Q: What does r²SCAN+rVV10 give for the cesium copper selenide CsCuSe$_4$ (P2$_1$2$_1$2$_1$, No. 19)?
A: The unit cell volume is 724.3 Å³, the number of formula units Z is 4 and the volume per atom is 30.18 Å³.

Task: estimate the HSEsol result for Rb24BaCd7I40 (I-4m2).
Answer: unit-cell volume (144 atoms) 6369 Å³

Q: What does GFN1-xTB (tight binding) give for GaAlP2 (R3m)?
A: The volume of the conventional unit cell (hexagonal axes) is 262.9 Å³ and the number of atoms in the cell is 12.

Q: What does DFT-r2SCAN give for the neodymium osmium oxide Nd$_3$OsO$_7$ (Cmcm, No. 63)?
A: The conventional cell volume (Z = 4) is 616.9 Å³.